Calculated properties

We ran DFT-r2SCAN on CeAc2UO8 (P2/m) and found that its hole effective mass at 12° from [10−1] is 0.78 m_e, its mh* (∥ b) is 2.2 m_e and its hole effective mass at 21° from the normal to the bc plane is 2.4 m_e.
When Ag2GeTe4Tl2 (No. 42) is calculated with r²SCAN+rVV10, the mh* (∥ b) is 0.14 m_e, the effective mass of holes in the c direction is 0.93 m_e and the effective hole mass parallel to a is 2.5 m_e.
We ran r²SCAN+rVV10 on C10H10BrClN2OS (P-1) and found that its hole effective mass at 30° from the normal to the bc plane is 6.1 m_e, its hole effective mass at 15° from [11−1] is 6.3 m_e and its hole effective mass at 17° from [011] is 8.7 m_e.
When Cd4CoPo5 (No. 82) is calculated with r²SCAN+rVV10, the in-plane (ab) hole effective mass is 1.5 m_e and the effective mass of holes in the c direction is 0.80 m_e.
When CaYO2Cl (C2/m) is calculated with DFT-r2SCAN, the mh* (∥ b) is 2.0 m_e, the effective hole mass along a direction 17° from the a axis is 2.4 m_e and the hole effective mass at 17° from the normal to the ab plane is 10 m_e.
When AlBa4O8Sb (No. 65) is calculated with DFT-r2SCAN, the effective hole mass parallel to a is 1.0 m_e, the effective mass of holes in the c direction is 1.7 m_e and the mh* (∥ b) is 8.6 m_e.
We ran r²SCAN+U on pyroxmangite (manganese metasilicate) and found that its effective hole mass along a direction 6° from the a axis is 3.2 m_e and its hole effective mass at 7° from the normal to the ac plane is 32 m_e.
We ran r²SCAN+rVV10 on RbBiH2F8 (P-1) and found that its hole effective mass along [110] is 1.9 m_e and its hole effective mass along [1−10] is 33 m_e.
We ran r²SCAN+rVV10 on C7H9AuCl2N (C2/m) and found that its mh* (∥ b) is 0.61 m_e, its hole effective mass at 15° from the normal to the bc plane is 10 m_e and its hole eff. mass (15° from c) is 19 m_e.
When SrB2C2 (I4/mcm) is calculated with DFT-r2SCAN, the in-plane (ab) hole effective mass is 0.44 m_e and the effective mass of holes in the c direction is 1.1 m_e.
We ran DFT-r2SCAN on LiO5PbV (No. 15) and found that its hole eff. mass (18° from c) is 3.5 m_e, its hole effective mass at 18° from the normal to the bc plane is 7.7 m_e and its mh* (∥ b) is 11 m_e.
When BaF6Nb (No. 166) is calculated with DFT-r2SCAN, the in-plane (ab) hole effective mass is 28 m_e.
We ran r²SCAN+rVV10 on LaSeF (P63/mmc) and found that its in-plane (ab) hole effective mass is 0.97 m_e and its effective mass of holes in the c direction is 3.6 m_e.
When RbTlCdBr6 (P312) is calculated with r²SCAN+rVV10, the in-plane (ab) hole effective mass is 3.8 m_e.
When Be2F8InRb (No. 12) is calculated with DFT-r2SCAN, the hole effective mass at 3° from [10−1] is 10 m_e, the mh* (∥ b) is 27 m_e and the hole effective mass at 3° from [101] is 29 m_e.
When BaCl9Cs3Ge2 (No. 164) is calculated with r²SCAN+rVV10, the in-plane (ab) hole effective mass is 0.43 m_e and the effective mass of holes in the c direction is 0.62 m_e.
When H8N4TeZn (No. 4) is calculated with r²SCAN+rVV10, the mh* (∥ b) is 3.4 m_e, the hole effective mass at 14° from [101] is 6.9 m_e and the hole effective mass at 15° from [10−1] is 7.4 m_e.
When F7Tl3U (No. 8) is calculated with r²SCAN+U, the hole eff. mass (5° from c) is 46 m_e.
When LiO4PbTl (No. 74) is calculated with DFT-r2SCAN, the mh* (∥ b) is 0.88 m_e, the effective mass of holes in the c direction is 18 m_e and the effective hole mass parallel to a is 25 m_e.
We ran r²SCAN+rVV10 on C11H12N2O2 (No. 2) and found that its hole effective mass at 11° from [101] is 1.8 m_e, its hole effective mass at 23° from [110] is 16 m_e and its hole effective mass at 29° from the normal to the bc plane is 27 m_e.
When Ba2B2O5 (P-1) is calculated with DFT-r2SCAN, the hole effective mass at 21° from the normal to the ac plane is 3.0 m_e, the hole effective mass at 10° from [011] is 4.9 m_e and the effective hole mass along a direction 12° from the a axis is 24 m_e.
When As3OSr3Ta (No. 62) is calculated with r²SCAN+rVV10, the effective mass of holes in the c direction is 0.72 m_e, the effective hole mass parallel to a is 0.82 m_e and the mh* (∥ b) is 3.8 m_e.
When AgCaTe3Y (No. 11) is calculated with r²SCAN+rVV10, the mh* (∥ b) is 0.19 m_e, the mh* (⊥ bc plane) is 1.2 m_e and the effective mass of holes in the c direction is 2.8 m_e.
We ran r²SCAN+rVV10 on Br6NbRb2 (No. 139) and found that its in-plane (ab) hole effective mass is 16 m_e.
When Cs4Pu3S8Sc (No. 166) is calculated with r²SCAN+rVV10, the in-plane (ab) hole effective mass is 36 m_e.
When Ag2PbGaF8 (P2/m) is calculated with DFT-r2SCAN, the hole effective mass along [101] is 8.1 m_e and the mh* (∥ b) is 29 m_e.
We ran DFT-r2SCAN on Tl2Ag2US4 (C2/m) and found that its mh* (∥ b) is 1.2 m_e, its hole effective mass at 13° from the normal to the ab plane is 14 m_e and its effective hole mass along a direction 13° from the a axis is 32 m_e.
When O6Pa2Pb (No. 164) is calculated with DFT-r2SCAN, the in-plane (ab) hole effective mass is 1.6 m_e and the effective mass of holes in the c direction is 3.5 m_e.
We ran DFT-r2SCAN on Cs2O6PbPu (No. 12) and found that its mh* (∥ b) is 8.7 m_e, its hole eff. mass (3° from c) is 11 m_e and its hole effective mass at 3° from the normal to the bc plane is 24 m_e.
We ran r²SCAN+rVV10 on RbK2AlP2 (Ibam) and found that its effective mass of holes in the c direction is 0.71 m_e, its effective hole mass parallel to a is 0.72 m_e and its mh* (∥ b) is 6.3 m_e.
We ran r²SCAN+rVV10 on Cl8CsH2P (No. 2) and found that its hole effective mass at 5° from the normal to the bc plane is 5.7 m_e, its effective mass of holes in the c direction is 8.8 m_e and its hole effective mass along b* is 31 m_e.
We ran r²SCAN+rVV10 on C11H7ClFN3O (No. 2) and found that its effective hole mass parallel to a is 0.95 m_e.